Simulation summary

[GGA-PBEsol] ReAlSn (space group P4/nmm) (remark: without LO-TO splitting): highest Γ-point phonon frequency = 402 cm-1
[r²SCAN] Lu4Os7Ge6 (space group Im-3m): principal EFG component Vzz at the Lu site = 34.1 ×10²¹ V/m², (Vxx − Vyy)/Vzz at the Lu site = 0.00, magnitude of e²qQ/h at the Lu site = 2874 MHz, highest nuclear quadrupole resonance frequency of lutetium = 616 MHz, principal EFG component Vzz at the Ge site = -1.25 ×10²¹ V/m², (Vxx − Vyy)/Vzz at the Ge site = 0.00
[r²SCAN] Cu3Au-type HfRh3, (110)-oriented surface, top layer HfRh, then 2 Rh and, on the other side, top layer 2 Rh, then HfRh: mean surface energy γ = 2.51 J/m², average isotropic surface stress (positive = tensile) = 1.8 N/m
[r²SCAN] Mo3Mn3B4 (space group Amm2): magnetic moment per atom = 0.00 Bohr magnetons per atom
[r2SCAN+rVV10] cubic GaN(110)/SiC(110) [F-43m]: Ev(GaN) - Ev(SiC) = -0.79 eV [experiment: the interface of GaN with SiC: valence band offset 0.48 eV (in size, (0001) face, type II, capacitance-voltage)]
[HSE06+D3] As2S2Se (space group R3m), -1% (0001) biaxial strain: lattice constant a = 3.599 Å, lattice parameter c = 27.77 Å, density ρ = 4.684 g/cm^3, mean NN distance = 2.540 Å, shortest Se nearest-neighbour distance = 2.558 Å, maximum first-shell Se–neighbour separation r_max = 2.558 Å
[r2SCAN+rVV10] NaU2O2Br6 (space group Immm): calculated bandgap energy = 0.48 eV
[r²SCAN] LaMg3Ni (space group P21/m): bulk modulus = 46 GPa
[r²SCAN] AuCu3-type NdPt3: interband imaginary permittivity ε″ at 0.5 eV = 14, interband imaginary permittivity ε″ at 0.75 eV = 13, interband imaginary permittivity ε″ at 1 eV = 8.4, interband imaginary permittivity ε″ at 1.25 eV = 5.6, interband imaginary permittivity ε″ at 1.5 eV = 11, interband imaginary permittivity ε″ at 2 eV = 22
[PBE0] AlN, S–C defect pair (S_N–C_N): association energy for C_N^+ + S_N^+ → (C_N–S_N)^2+ (positive means attraction) = -0.05 eV, association energy for C_N^0 + S_N^+ → (C_N–S_N)^+ (positive means attraction) = 0.25 eV, association energy for C_N^- + S_N^+ → (C_N–S_N)^0 (positive means attraction) = 0.58 eV
[LDA] Ca2Ag5Al2 (space group P4/mmm) (remark: without LO-TO splitting): highest Γ-point phonon frequency = 349 cm-1
[r2SCAN with HSE06 band edges] crystalline Be on amorphous HfSiO4 with 4.5 O/nm² between them (remark: a learned potential made the glass; doubtful): p-SBH = 4.803 eV